Computed values

Task: estimate the r²SCAN+rVV10 with HSE06 band edges result for a vanadium dopant on a zinc site in HgZn2Se3 [Cc] (site 4a at 0.0 0.42 0.0, in the growth that favours it most) (remark: further charges may be stable).
Answer: formation energy with Fermi level at valence band top (charge +3) 0.34 eV, formation energy with Fermi level at valence band top (charge +2) 0.07 eV, formation energy with Fermi level at valence band top (charge +1) 0.05 eV and formation energy with Fermi level at valence band top (charge 0) 1.35 eV

Task: estimate the r²SCAN+rVV10 with HSE06 band edges result for Ba on K's site in K3Al2As3 [P21/m] (site 2e at 0.95 0.25 0.58, in the growth that favours it most) (remark: further charges may be stable).
Answer: formation energy with Fermi level at valence band top (charge +1) -0.79 eV and formation energy with Fermi level at valence band top (charge 0) 1.17 eV

Q: What does r²SCAN with HSE06 band edges give for Ta on Sc's site in double perovskite Ba2ScTaO6 [Fm-3m] (in the growth that favours it most)?
A: The formation energy with Fermi level at valence band top (charge +2) is -8.11 eV and the formation energy with Fermi level at valence band top (charge +1) is -3.67 eV.

Task: estimate the r²SCAN with HSE06 band edges result for the F_{O} defect in MgSeO4 [Cmcm] (site 8f at 0 0.24 0.04, in equilibrium with the phases into which the crystal would decompose).
Answer: formation energy with Fermi level at valence band top (charge +1) -0.38 eV, formation energy with Fermi level at valence band top (charge 0) 2.04 eV and formation energy with Fermi level at valence band top (charge -1) 4.86 eV

Task: estimate the r²SCAN+rVV10 with HSE06 band edges result for the Al_{Mg} defect in NiAs-type MgTe (in the growth that favours it most) (remark: further charges may be stable).
Answer: formation energy with Fermi level at valence band top (charge +1) -0.34 eV and formation energy with Fermi level at valence band top (charge -1) 2.85 eV

Q: What does r²SCAN+rVV10 with HSE06 band edges give for the Si_{Ga} defect in AgCuGa2Te2Se2 [C2] (site 2a at 0 0.51 0, in the growth that favours it most)?
A: The formation energy with Fermi level at valence band top (charge +1) is -0.02 eV, the formation energy with Fermi level at valence band top (charge 0) is 1.16 eV and the formation energy with Fermi level at valence band top (charge -1) is 2.64 eV.

Task: estimate the r²SCAN with HSE06 band edges result for the v_{S} defect in Cu2ZnSiSe2S2 [C2] (in the growth that favours it most) (remark: further charges may be stable).
Answer: formation energy with Fermi level at valence band top (charge 0) 1.92 eV, formation energy with Fermi level at valence band top (charge -1) 3.29 eV and formation energy with Fermi level at valence band top (charge -2) 5.12 eV

Task: estimate the r²SCAN+rVV10 with HSE06 band edges result for Li on Sr's site in SrMg2Sb2 [P-3m1] (in the growth that favours it most).
Answer: formation energy with Fermi level at valence band top (charge 0) 1.04 eV and formation energy with Fermi level at valence band top (charge -1) 1.08 eV

Q: What does r²SCAN with HSE06 band edges give for the La_{Zn} defect in BaLa2ZnO5 [I4/mcm] (in the growth that favours it most) (remark: further charges may be stable)?
A: The formation energy with Fermi level at valence band top (charge +1) is 0.13 eV.

Task: estimate the r²SCAN with HSE06 band edges result for the F_{O} defect in pyrite-type SnO2 [Pa-3] (in the growth that favours it most).
Answer: formation energy with Fermi level at valence band top (charge +1) -2.63 eV and formation energy with Fermi level at valence band top (charge 0) -0.07 eV

Q: What does r²SCAN with HSE06 band edges give for Mn on Ga's site in Lu5GaS9 [P-1] (in the growth that favours it most)?
A: The formation energy with Fermi level at valence band top (charge -1) is 1.91 eV.

Task: estimate the r²SCAN+rVV10 with HSE06 band edges result for the La_{Ga} defect in La3ZnGaSe7 [P63] (in the growth that favours it most).
Answer: formation energy with Fermi level at valence band top (charge 0) 2.45 eV, formation energy with Fermi level at valence band top (charge -1) 4.32 eV and formation energy with Fermi level at valence band top (charge -2) 6.12 eV

Task: estimate the r²SCAN with HSE06 band edges result for the v_{S} defect in Cd5OS4 [I-4m2] (site 4f at 0 0.5 0.05, in the growth that favours it most) (remark: further charges may be stable).
Answer: formation energy with Fermi level at valence band top (charge +2) -1.39 eV and formation energy with Fermi level at valence band top (charge 0) 1.18 eV

Q: What does r²SCAN+rVV10 with HSE06 band edges give for interstitial Te in tetradymite (Bi2Te2S) [R-3m] (in the growth that favours it most) (remark: further charges may be stable)?
A: The formation energy with Fermi level at valence band top (charge +4) is 0.25 eV, the formation energy with Fermi level at valence band top (charge +3) is 0.97 eV, the formation energy with Fermi level at valence band top (charge +2) is 1.29 eV, the formation energy with Fermi level at valence band top (charge +1) is 1.67 eV and the formation energy with Fermi level at valence band top (charge -1) is 3.20 eV.

Q: What does r²SCAN with HSE06 band edges give for the v_{O} defect in LaTa3O9 [C2/m] (site 4i at 0.32 0 0.0, in the growth that favours it most) (remark: further charges may be stable)?
A: The formation energy with Fermi level at valence band top (charge +2) is -6.56 eV, the formation energy with Fermi level at valence band top (charge +1) is -2.77 eV and the formation energy with Fermi level at valence band top (charge 0) is 1.02 eV.

Q: What does r²SCAN with HSE06 band edges give for the N_{S} defect in CuMg2InS4 [I-42m] (in the growth that favours it most) (remark: further charges may be stable)?
A: The formation energy with Fermi level at valence band top (charge 0) is 2.73 eV and the formation energy with Fermi level at valence band top (charge -1) is 3.74 eV.

Task: estimate the r²SCAN with HSE06 band edges result for Cu vacancy in Cu6SnWS8 [F-43m] (in the growth that favours it most) (remark: further charges may be stable).
Answer: formation energy with Fermi level at valence band top (charge -1) 1.24 eV

Task: estimate the r²SCAN with HSE06 band edges result for the H_{i} defect in Y4Ti3GeO14 [R-3m] (in the growth that favours it most).
Answer: formation energy with Fermi level at valence band top (charge +1) -1.76 eV and formation energy with Fermi level at valence band top (charge -1) 5.25 eV

Task: estimate the r²SCAN+rVV10 with HSE06 band edges result for the Se_{Zn} defect in Zn4TeSe3 [R3m] (site 3a at 0 0 0.49, in the growth that favours it most) (remark: further charges may be stable).
Answer: formation energy with Fermi level at valence band top (charge +2) 3.70 eV, formation energy with Fermi level at valence band top (charge 0) 2.78 eV, formation energy with Fermi level at valence band top (charge -1) 3.69 eV and formation energy with Fermi level at valence band top (charge -2) 4.80 eV

Q: What does r²SCAN+rVV10 with HSE06 band edges give for Te on Sb's site in Ca5Al2Sb6 [Pbam] (site 4h at 0.16 0.09 0.5, in the growth that favours it most) (remark: further charges may be stable)?
A: The formation energy with Fermi level at valence band top (charge +1) is 0.44 eV and the formation energy with Fermi level at valence band top (charge -1) is 1.80 eV.

Q: What does r²SCAN with HSE06 band edges give for the Na_{Li} defect in Li2CN2 [I4/mmm] (in the growth that favours it most)?
A: The formation energy with Fermi level at valence band top (charge 0) is 0.52 eV.

Q: What does r²SCAN with HSE06 band edges give for F on S's site in Cu2HgSiTeS3 [Cm] (site 4b at 0.35 0.28 0.21, in the growth that favours it most) (remark: further charges may be stable)?
A: The formation energy with Fermi level at valence band top (charge +1) is 0.08 eV, the formation energy with Fermi level at valence band top (charge 0) is 1.15 eV and the formation energy with Fermi level at valence band top (charge -1) is 2.05 eV.

Task: estimate the r²SCAN with HSE06 band edges result for the v_{I} defect in Mg8B5N10I [Imma] (in the growth that favours it most).
Answer: formation energy with Fermi level at valence band top (charge +1) -1.07 eV, formation energy with Fermi level at valence band top (charge 0) 1.90 eV and formation energy with Fermi level at valence band top (charge -1) 5.76 eV

Task: estimate the r²SCAN+rVV10 with HSE06 band edges result for the Hf_{i} defect in Hf2TiS6 [C2/m] (in the growth that favours it most) (remark: further charges may be stable).
Answer: formation energy with Fermi level at valence band top (charge +4) -4.97 eV, formation energy with Fermi level at valence band top (charge +3) -3.75 eV, formation energy with Fermi level at valence band top (charge +2) -2.48 eV, formation energy with Fermi level at valence band top (charge +1) -1.19 eV and formation energy with Fermi level at valence band top (charge 0) 0.11 eV

Task: estimate the r²SCAN+rVV10 with HSE06 band edges result for C vacancy in C15H18N2O2S [P-1] (site 2i at 0.37 0.86 0.6, in equilibrium with the phases into which the crystal would decompose).
Answer: formation energy with Fermi level at valence band top (charge +1) 0.18 eV, formation energy with Fermi level at valence band top (charge 0) 0.22 eV and formation energy with Fermi level at valence band top (charge -1) 4.45 eV

Task: estimate the r²SCAN with HSE06 band edges result for Ga vacancy in MgGa2SiAs4 [I-42m] (in the growth that favours it most) (remark: further charges may be stable).
Answer: formation energy with Fermi level at valence band top (charge -3) 5.07 eV

Q: What does r²SCAN with HSE06 band edges give for the Si_{i} defect in spinel Si3N4 (in the growth that favours it most)?
A: The formation energy with Fermi level at valence band top (charge +4) is -1.49 eV, the formation energy with Fermi level at valence band top (charge +2) is 3.12 eV, the formation energy with Fermi level at valence band top (charge +1) is 7.20 eV, the formation energy with Fermi level at valence band top (charge 0) is 10.87 eV and the formation energy with Fermi level at valence band top (charge -1) is 15.59 eV.

Task: estimate the r²SCAN with HSE06 band edges result for Er on Mg's site in MgSnN2 [Pna21] (in equilibrium with the phases into which the crystal would decompose).
Answer: formation energy with Fermi level at valence band top (charge +1) -0.82 eV and formation energy with Fermi level at valence band top (charge 0) 1.42 eV

Task: estimate the r²SCAN+rVV10 with HSE06 band edges result for Mg on Cu's site in chalcostibite CuSbS2 [Pnma] (in the growth that favours it most).
Answer: formation energy with Fermi level at valence band top (charge +1) -0.01 eV

Q: What does r²SCAN with HSE06 band edges give for Pb on Bi's site in monazite-type BiPO4 [P21/c] (in the growth that favours it most) (remark: further charges may be stable)?
A: The formation energy with Fermi level at valence band top (charge -1) is 2.50 eV.

Task: estimate the r²SCAN+rVV10 with HSE06 band edges result for the Li_{Mg} defect in AgMg2GaTe4 [I-42m] (in the growth that favours it most) (remark: further charges may be stable).
Answer: formation energy with Fermi level at valence band top (charge 0) 0.81 eV and formation energy with Fermi level at valence band top (charge -1) 1.15 eV

Task: estimate the r²SCAN with HSE06 band edges result for the Cu_{i} defect in CuBS2 [I-42d] (in the growth that favours it most).
Answer: formation energy with Fermi level at valence band top (charge +1) 1.74 eV, formation energy with Fermi level at valence band top (charge 0) 4.07 eV and formation energy with Fermi level at valence band top (charge -1) 6.10 eV